CoCuInSb (Pmn21) was studied in PET-OMat-S (machine-learned potential), where its unit cell volume (Z = 2) equals 137.0 Å³.
Within GFN1-xTB (tight binding), lonsdaleite-type Sn is found to have a unit cell volume (4 atoms) of 138.1 Å³.
Ti$_{2}$SiGe (#47) was studied in PBEsol, where its unit cell volume equals 59.41 Å³ and its number of formula units Z equals 1.
Within r2SCAN, Sc$_{2}$VWC$_{4}$ (#187) is found to have a unit cell volume of 86.80 Å³ and a number of atoms in the cell of 8.
Within MACE-MPA-0 (machine-learned potential), Hf$_{2}$Mo$_{3}$Cr (#166) is found to have a unit cell volume (hexagonal axes) of 310.2 Å³, a number of atoms in the cell of 18 and a volume per atom of 17.23 Å³.
MgBeSiO$_{4}$ (#82) was studied in r2SCAN, where its unit cell volume equals 145.9 Å³ and its number of atoms in the cell equals 14.
Within PBE, ScFeSi (#62) is found to have a unit cell volume of 176.4 Å³ and a number of formula units Z of 4.
Mn$_{3}$Co$_{6}$Ga$_{2}$Si (#139) was studied in MACE-MPA-0 (machine-learned potential), where its unit cell volume (Z = 2) equals 277.4 Å³ and its volume per atom equals 11.56 Å³.
Within PBE, PrRh2B2 (Fddd, orthorhombic) is found to have a unit cell volume (Z = 8) of 601.6 Å³.
Within MACE-MPA-0 (machine-learned potential), GaCrP (P-62m) is found to have a unit cell volume (9 atoms) of 121.2 Å³.
Within r2SCAN+D3(BJ), SbNS$_{2}$F$_{6}$ (#12) is found to have a unit cell volume (Z = 2) of 327.3 Å³.
Sr3SiO (Pnma) was studied in HSE06, where its unit cell volume equals 512.0 Å³ and its number of atoms in the cell equals 20.